Calculated properties

When the hafnium cobalt silicide Hf$_2$Co$_2$Si (Cmmm, #65) is calculated with r²SCAN, the modulus of rigidity (G) is 64.3 GPa, the elastic modulus is 166 GPa, the Poisson ratio is 0.29, the density is 10.7 g/cm^3, the bulk modulus −V(∂P/∂V) is 129 GPa and the elastic anisotropy (universal index) is 0.91.
We ran r²SCAN on the lithium osmium oxide Li$_5$OsO$_6$ (C2/m, #12) and found that its modulus of rigidity (G) is 68.9 GPa, its elastic modulus is 166 GPa, its Poisson ratio is 0.21, its density is 5.21 g/cm^3, its bulk modulus −V(∂P/∂V) is 94.2 GPa and its elastic anisotropy (universal index) is 0.38.
We ran r²SCAN on Sr3MgCu3 (Cmcm) and found that its modulus of rigidity (G) is 15.4 GPa, its elastic modulus is 39.7 GPa, its Poisson ratio is 0.29, its density is 4.20 g/cm^3, its bulk modulus −V(∂P/∂V) is 31.6 GPa and its elastic anisotropy (universal index) is 0.47.
When CuPdO2 (Cmme) is calculated with r2SCAN+U, the modulus of rigidity (G) is 41 GPa and the elastic modulus is 113 GPa.